First-principles data

Formula & Space group & Functional & Partial DOS of Ti 3d states at E$_F$ per eV and Ti atom & Partial DOS of Al 3p states at E$_F$ per eV and Al atom & Partial DOS of Si 3p states at E$_F$ per eV and Si atom \\
\hline
TiAlSi & Cmcm & DFT (r2SCAN) & 0.77 & 0.16 & 0.074 \\